DFT results

MoRuAl (I4mm) was studied in DFT-r2SCAN, where its density of states within about 0.2 eV of the Fermi level equals 0.490 states/eV per atom, its mean Fermi velocity equals 4.572 10⁵ m/s, its Drude plasma energy (mean over directions) equals 4.694 eV, its Drude plasma energy (in the basal plane) equals 4.768 eV, its Drude plasma energy (along c) equals 4.543 eV and its resistivity times mean free path, ρλ (mean over directions) equals 11.88 10⁻¹⁶ Ω m².

Within DFT-HSE06, Sc3CoPb3Ge2 (P-62m) is found to have a density of states within about 0.2 eV of the Fermi level of 0.547 states/eV per atom, a spin polarisation near the Fermi level of -4.95 % and a largest spin moment on one atom of 1.816 μB.

Within DFT-HSE06, a (11-20)-oriented surface of Mn2AsSb (P-6m2) (7.5 Å slab) is found to have a density of states within about 0.2 eV of the Fermi level of 0.248 states/eV per atom, a spin polarisation near the Fermi level of 98.77 % and a largest spin moment on one atom of 4.254 μB.

Within DFT-PBEsol, Bi2RuAlO6 (R-3) ((0001) plane strained biaxially by +1.5%, remaining dimensions unchanged) is found to have a density of states within about 0.2 eV of the Fermi level of 0.454 states/eV per atom, a spin polarisation near the Fermi level of -89.26 %, a largest spin moment on one atom of 0.731 μB, an energy relative to the unstrained cell of 6.784 meV/atom and a mean in-plane stress, positive in tension of 6.526 GPa.

Zr2O (P-3m1) was studied in mBEEF, where its density of states within about 0.2 eV of the Fermi level equals 0.281 states/eV per atom and its mean Fermi velocity equals 5.788 10⁵ m/s.

TaNbAl6 (P4/mmm) was studied in DFT-r2SCAN, where its density of states within about 0.2 eV of the Fermi level equals 0.716 states/eV per atom.

Within DFT (LDA), LaAuGa6 (P4/mmm) (-2% biaxial strain in the (100) plane) is found to have a density of states within about 0.2 eV of the Fermi level of 0.263 states/eV per atom.

Within DFT-PBEsol, HfTi2Mo (Immm) (same cell size and shape as HfTi2Cr) is found to have a density of states within about 0.2 eV of the Fermi level of 1.109 states/eV per atom and a mean Fermi velocity of 3.311 10⁵ m/s.

Within DFT (LDA), MoPAs (Cmc21) ((001) plane strained biaxially by -2.25%, remaining dimensions unchanged) is found to have a density of states within about 0.2 eV of the Fermi level of 0.156 states/eV per atom, an energy relative to the unstrained cell of 22.88 meV/atom and a mean in-plane stress, positive in tension of -11.13 GPa.

Zr3Ti3N (P1) (at 3 GPa) was studied in DFT-PBEsol, where its density of states within about 0.2 eV of the Fermi level equals 1.082 states/eV per atom.

Within DFT-HSE06, a (0001)-oriented surface of Mn (P63/mmc) (4.0 Å slab) is found to have a density of states within about 0.2 eV of the Fermi level of 0.807 states/eV per atom.

KNaIn2Si2 (P4mm) was studied in DFT-r2SCAN (remark: doubtful), where its density of states within about 0.2 eV of the Fermi level equals 0.169 states/eV per atom.

AgH (P63/mmc) was studied in vdW-DF3-opt1, where its density of states within about 0.2 eV of the Fermi level equals 0.150 states/eV per atom and its mean Fermi velocity equals 3.260 10⁵ m/s.

SnMoS2Se2 (C2/m) was studied in r2SCAN+rVV10, where its density of states within about 0.2 eV of the Fermi level equals 0.535 states/eV per atom.

Within TASK, a (100)-oriented surface of LaRhPdSbAs (P4/nmm) (4.5 Å slab) is found to have a density of states within about 0.2 eV of the Fermi level of 0.427 states/eV per atom.

Within DFT (LDA), a two-dimensional crystal of TiSn2TaS8 (P2/m) (N = 3 layers) is found to have a density of states within about 0.2 eV of the Fermi level of 0.193 states/eV per atom.